At the LDA level, C16 NiZr₂ shows a unit cell volume (12 atoms) of 206.0 Å³.